Simulation summary

Q: What does PBE give for tetragonal Na2HgO2 in I4/mmm, no. 139?
A: The density is 5.72 g/cm³, the energy above competing phases is -173 meV/atom and the cohesive energy is 2.80 eV/atom.

Task: estimate the HSE06 result for monoclinic Na2HfF6 in P2_1/c, no. 14.
Answer: computed least direct gap 9.33 eV

Task: estimate the r2SCAN result for melilite Sr2CoGe2O7.
Answer: density 4.59 g/cm³, energy above competing phases 9 meV/atom and cohesive energy 5.29 eV/atom

Q: What does PBEsol give for Ruddlesden-Popper Ba2SnO4?
A: The lowest optical phonon at the zone centre (negative if imaginary) is 86.70 cm⁻¹, the mean lattice thermal conductivity at 300 K is 4.530 W/(m K), the lattice thermal conductivity across the c axis at 300 K is 4.842 W/(m K), the lattice thermal conductivity along the c axis at 300 K is 3.906 W/(m K) and the mean lattice thermal conductivity at 300 K with a single isotope of each element is 4.549 W/(m K).

Task: estimate the r2SCAN+rVV10 result for Sr2Pt10H in Cmmm.
Answer: spin polarisation of the current, negative for the minority spin 0.0 %, root-mean-square Fermi velocity 4.61 10⁵ m/s, lowest plasma frequency of any direction 4.17 eV, resistivity times mean free path 11.7 10⁻¹⁶ Ω m², resistivity times mean free path, along the best axis 8.9 10⁻¹⁶ Ω m² and resistivity times mean free path, along the worst axis 14.9 10⁻¹⁶ Ω m²

Task: estimate the r2SCAN+rVV10 result for NH4CdCl3-type RbSnI3.
Answer: density 4.71 g/cm³, energy above competing phases -15 meV/atom and cohesive energy 2.76 eV/atom

Q: What does r2SCAN give for K2Mg5AlPb2 in I4/mmm?
A: The formation energy is -0.17 eV per atom.

Task: estimate the r2SCAN+rVV10 result for orthorhombic CsAuO in Cmcm, no. 63.
Answer: computed band gap 1.60 eV

Q: What does r2SCAN give for orthorhombic Na4Cu2Hg2S5 in Fmm2, no. 42?
A: The volume is 21.1 Å³ per atom.

Q: What does phonons alone in r2SCAN, at 300 K give for tetragonal SnP in I4mm, no. 107?
A: The mean free path of electrons at 300 K in r2SCAN is 14.9 nm.

Task: estimate the r2SCAN+rVV10 result for hexagonal CsPd2Hg3 in P6/mmm, no. 191.
Answer: volume 25.1 Å³ per atom

Task: estimate the r2SCAN result for rhombohedral SrLuTe2 in R-3m, no. 166.
Answer: formation energy -1.62 eV per atom

Task: estimate the r2SCAN result for orthorhombic Y2BeO4 in Pnma, no. 62.
Answer: density 4.58 g/cm³, energy above competing phases 29 meV/atom and cohesive energy 6.93 eV/atom

Task: estimate the PBEsol result for cubic CoCuRh4O8 in F-43m, no. 216 (-2.25% axial strain along [001] at fixed cross-section).
Answer: largest spin moment on one atom 2.366 μB and uniaxial stress, positive in tension -5.618 GPa

Task: estimate the PBE result for orthorhombic Eu(OH)2·H2O in Pmc2_1, no. 26.
Answer: density 4.39 g/cm³, energy above competing phases 8 meV/atom, cohesive energy 4.04 eV/atom and states at Fermi level 0.21 per eV per atom
In the lab, Eu(OH)2(H2O) (phase not stated) shows a density of 4.67 g/cm³.

Q: What does PBEsol give for antifluorite Be2C (+0.8% biaxial strain parallel to (001))?
A: The bulk modulus is 196 GPa.

Task: estimate the r2SCAN+rVV10 result for cubic IrSeBr in F-43m, no. 216.
Answer: density-of-states mass of the electrons 0.91 mₑ, electron mass in the lightest direction 0.45 mₑ, electron mass in the heaviest direction 0.448 mₑ, electrons' distance to the next band at their edge 0.61 eV, density-of-states mass of the holes 5.543 mₑ and hole mass in the lightest direction 1.489 mₑ

Q: What does PBE0 give for rhombohedral TiSiC2 in R3m, no. 160 (+1% biaxial strain parallel to (0001))?
A: The computed smallest direct gap is 2.954 eV.

Task: estimate the r2SCAN+U result for tetragonal Cs2MnAuCl6 in I4/mmm, no. 139.
Answer: formation energy -1.55 eV per atom

Task: estimate the PBEsol result for cubic Sn4P3S in Pm-3m, no. 221.
Answer: computed band gap 0.00 eV

Task: estimate the r2SCAN result for monoclinic K2HfCl6 in P2_1/c, no. 14.
Answer: highest vibration at Γ, without the longitudinal shift 326 cm⁻¹, strongest Raman line between 120 and 400 cm⁻¹ 326 cm⁻¹, scattering efficiency of the strongest Raman line between 120 and 400 cm⁻¹ 82.4 10⁻⁹ per cm and steradian, scattering efficiency of all the Raman lines between 120 and 400 cm⁻¹, longitudinal ones aside 249.9 10⁻⁹ per cm and steradian and share of the strongest Raman line between 120 and 400 cm⁻¹ in the spectrum's area 30 %

Task: estimate the PBE result for orthorhombic KPO3 in Pnma, no. 62.
Answer: density 2.29 g/cm³, energy above competing phases 13 meV/atom and cohesive energy 4.99 eV/atom
Experimentally, KPO3 (phase not stated) has a density of 2.39 g/cm³.

Q: What does r2SCAN+D3 give for triclinic NHCl4 in P-1, no. 2?
A: The formation energy is 0.02 eV per atom.

Task: estimate the PBE result for orthorhombic K2SnP2 in Ibam, no. 72.
Answer: formation energy -0.38 eV per atom